First-principles data

CdCl2 (R-3m) / PBE / highest phonon at Γ with LO-TO splitting: 221 cm⁻¹
rubidium chlorate (No. 160) / HSE06+D3 / highest phonon at Γ with LO-TO splitting: 1076 cm⁻¹
gadolinium ferrite (No. 62) / PBE+U / highest phonon at Γ with LO-TO splitting: 596 cm⁻¹
211 MAX phase Nb2AlC / RPBE (remark: the same as without the splitting, since it is a metal in RPBE) / highest phonon at Γ with LO-TO splitting: 623 cm⁻¹
rock-salt NaF (Fm-3m) / r2SCAN+D4 / highest phonon at Γ with LO-TO splitting: 423 cm⁻¹ / LO phonon at Γ: 423 cm⁻¹ [experimental value: zone-centre LO phonon 422 cm⁻¹ (single crystal)]